Calculations on cubic intermetallic HfZn₇ (Fm3̄m) with AM05 yield a volume of the conventional unit cell (32 atoms) of 479.1 Å³.
With r2SCAN+U, we obtain for monoclinic lithium manganese oxide (LiMn₁₆O₃₂) (Pm) a volume of the conventional unit cell (49 atoms) of 543.9 Å³.
With r2SCAN+rVV10, we obtain for orthorhombic potassium palladium sulfide (K₂PdS₂) (Immm) a volume of the conventional unit cell of 236.1 Å³, a number of atoms in the cell of 10 and a volume per atom of 23.61 Å³.
Calculations on cubic intermetallic TiNbV₄ (F4̄3m) with r2SCAN+SOC yield a volume of the conventional unit cell (Z = 4) of 357.1 Å³.
With r2SCAN+rVV10, we obtain for trigonal molybdenum selenide (Mo₂Se) (P3̄m1) a volume of the conventional unit cell of 148.2 Å³, a number of atoms in the cell of 9 and a volume per atom of 16.47 Å³.
With r2SCAN meta-GGA, we obtain for tetragonal sodium lithium chromium nitride (NaLiCr₂N₄) (I4̄) a volume of the conventional unit cell (16 atoms) of 193.6 Å³ and a volume per atom of 12.10 Å³.
Calculations on Cs2LiGaH4F2 (C2/m) with PET-MAD-S 1.6 (machine-learned potential) yield a volume of the conventional unit cell of 334.3 Å³ and a number of atoms in the cell of 20.
Calculations on tetragonal Ba₂SiP₄ (I4̄2d) with r2SCAN+rVV10 yield a volume of the conventional unit cell (Z = 4) of 721.3 Å³ and a volume per atom of 25.76 Å³.
With r2SCAN meta-GGA, we obtain for trigonal intermetallic Ti₅Re₃Ru (P3m1) a volume of the conventional unit cell (9 atoms) of 136.3 Å³.
With r2SCAN+U, we obtain for Ba2CoMnO4 (P-1) a volume of the conventional unit cell (16 atoms) of 268.3 Å³.
Calculations on tetragonal thulium niobium silicide (TmNbSi) (P4/nmm) with r2SCAN meta-GGA yield a volume of the conventional unit cell of 120.7 Å³ and a number of formula units Z of 2.
With HSE06 hybrid DFT, we obtain for orthorhombic intermetallic Ni₃Zn₃Ga₂ (Pmmm) a volume of the conventional unit cell (Z = 1) of 101.0 Å³.